Calculated properties

LiPbScO4 (Imma) | HSE06 hybrid DFT | theoretical E_gap 2.58 eV
Zn2Cu (P4/nmm) | HISS | theoretical E_gap 0.00 eV
AlCl2I (C2/m), lattice fixed to that of GaCl2I | HSE06+D3 | theoretical E_gap 4.97 eV
YLu5Ru4Ni2 (I4/mmm), at 4.5 GPa | DFT (PBEsol) | theoretical E_gap 0.00 eV